Q: What does DFT-PBEsol give for PdAuNiSn2 [No. 156]?
A: The unit cell volume (5 atoms) is 90.26 Å³ and the volume per atom is 18.05 Å³.

Q: What does WC give for ScGeIO6 [No. 149] (remark: doubtful: it relaxed to a cell whose proportions differ from the given one's by over 8%)?
A: The unit cell volume (9 atoms) is 103.4 Å³ and the volume per atom is 11.48 Å³.

Task: estimate the PET-OMat-S (machine-learned potential) result for YScN2 [No. 227].
Answer: volume of the unit cell 839.9 Å³, number of atoms in the cell 64 and volume per atom 13.12 Å³

Task: estimate the DFT-r2SCAN result for Lu2Zr2O7 [C2/m].
Answer: volume of the unit cell (Z = 2) 346.8 Å³

Task: estimate the EAM (force field) result for W2NiAl3 [No. 166] (remark: doubtful: it relaxed to a cell whose proportions differ from the given one's by over 8%).
Answer: conventional cell volume (hexagonal axes) 274.9 Å³ and number of formula units Z 3

Task: estimate the r2SCAN+rVV10 result for CuSb2Xe4F20 [No. 82].
Answer: unit cell volume (Z = 2) 949.9 Å³

Task: estimate the DFT-PBEsol result for In4P3As [No. 166].
Answer: unit cell volume (hexagonal axes) 501.2 Å³ and number of formula units Z 3

Q: What does DFT-r2SCAN give for TiNbAlN [No. 187]?
A: The unit cell volume is 108.6 Å³ and the number of formula units Z is 2.

Q: What does DFT-r2SCAN give for Ni3Pt7B [No. 63]?
A: The cell volume V (44 atoms) is 599.7 Å³.

Task: estimate the MACE-MPA-0 (machine-learned potential) result for Pb2CdSe2Te [Cm].
Answer: unit cell volume (12 atoms) 355.3 Å³

Q: What does DFT (LDA) give for TiMo4N3 [Cccm]?
A: The unit cell volume (Z = 4) is 350.7 Å³ and the volume per atom is 10.96 Å³.

Q: What does DFT-r2SCAN give for CaMg3La2Ni4 [No. 21]?
A: The volume of the unit cell is 413.6 Å³ and the number of formula units Z is 2.

Q: What does DFT-PBEsol give for Cs2MnCl4Br2 [No. 139]?
A: The unit cell volume (18 atoms) is 540.4 Å³.

Q: What does DFT (LDA) give for In5SbS9 [P31m]?
A: The volume of the conventional unit cell is 329.6 Å³ and the number of formula units Z is 1.

Task: estimate the DFT-HSE06 result for Cu4TiS4 [No. 121].
Answer: volume of the conventional unit cell (Z = 2) 318.8 Å³

Q: What does MACE-MPA-0 (machine-learned potential) give for KBiHf2O6 [No. 225]?
A: The unit-cell volume is 560.9 Å³ and the number of atoms in the cell is 40.

Task: estimate the DFT-r2SCAN result for RhCoAl2 [P4/mmm] (remark: doubtful).
Answer: unit cell volume (16 atoms) 198.3 Å³ and volume per atom 12.39 Å³

Q: What does DFT-PBEsol give for Pb3ZrNb2O9 [P4/mmm]?
A: The unit cell volume is 202.7 Å³ and the number of formula units Z is 1.

Q: What does SevenNet-0+D3(BJ) (machine-learned potential) give for Bi4Te4SeS [No. 10]?
A: The unit cell volume is 311.1 Å³ and the number of formula units Z is 1.

Q: What does DFT-r2SCAN give for Zn4S2SeTe [No. 121]?
A: The cell volume V is 359.0 Å³ and the number of formula units Z is 2.

Task: estimate the PET-MAD-S 1.6 (machine-learned potential) result for CaScSe2 [No. 129].
Answer: volume of the unit cell 184.5 Å³ and number of formula units Z 2

Q: What does DFT-PBE give for Ga3PAs2 [Imm2]?
A: The cell volume V is 276.5 Å³, the number of atoms in the cell is 12 and the volume per atom is 23.04 Å³.

Q: What does r2SCAN+rVV10 give for Ni2PdBr6 [No. 164]?
A: The unit cell volume (9 atoms) is 215.2 Å³.

Q: What does PET-OMat-S (machine-learned potential) give for Ta4WN5 [P-6m2]?
A: The cell volume V is 108.5 Å³ and the number of formula units Z is 1.

Q: What does EAM (force field) give for Ni3Cu2 [I4/mmm]?
A: The volume of the conventional unit cell (10 atoms) is 114.2 Å³.

Task: estimate the r2SCAN+rVV10 result for Sr3Sc2O5I2 [No. 199].
Answer: volume of the conventional unit cell (48 atoms) 1044 Å³

Q: What does r2SCAN+D4 give for Hg5O2I2 [No. 2]?
A: The unit cell volume is 235.0 Å³ and the number of atoms in the cell is 9.

Q: What does PBE+D3(BJ) give for Zr5S2Se8 [No. 164] (remark: doubtful)?
A: The unit cell volume (15 atoms) is 355.2 Å³.

Task: estimate the DFT-PBE result for WC2 [No. 180].
Answer: cell volume V (Z = 3) 80.61 Å³ and volume per atom 8.957 Å³

Q: What does SevenNet-l3i5 (machine-learned potential) give for LiBi [R-3m]?
A: The cell volume (hexagonal axes) is 147.6 Å³, the number of formula units Z is 3 and the volume per atom is 24.59 Å³.

Task: estimate the PET-OMAD-S+D3(BJ) (machine-learned potential) result for Mg4AsCl5 [No. 189].
Answer: unit cell volume (10 atoms) 239.0 Å³ and volume per atom 23.90 Å³

Q: What does r2SCAN+rVV10 give for Pb5PoS4 [Immm]?
A: The unit cell volume is 565.2 Å³, the number of atoms in the cell is 20 and the volume per atom is 28.26 Å³.